When monoclinic VGaO4 (C2/m) is calculated with r2SCAN meta-GGA, the vibrational contribution to the entropy at 50 K is 4.8 J/(mol K), the vibrational contribution to the entropy at 100 K is 21.6 J/(mol K), the vibrational contribution to the entropy at 200 K is 65.4 J/(mol K), the vibrational contribution to the entropy at 298 K is 104.4 J/(mol K), the vibrational contribution to the entropy at 600 K is 190.8 J/(mol K) and the vibrational contribution to the entropy at 1000 K is 262.8 J/(mol K).

When rhombohedral CeLaN2 (R-3m) is calculated with r2SCAN meta-GGA, the vibrational contribution to the entropy at 50 K is 9.2 J/(mol K), the vibrational contribution to the entropy at 100 K is 34.4 J/(mol K), the vibrational contribution to the entropy at 200 K is 82.4 J/(mol K), the vibrational contribution to the entropy at 298 K is 117.2 J/(mol K), the vibrational contribution to the entropy at 600 K is 183.6 J/(mol K) and the vibrational contribution to the entropy at 1000 K is 234.0 J/(mol K).